When LuSbO4 in No. 65 is calculated with HSE06, the calculated energy band gap is 3.06 eV.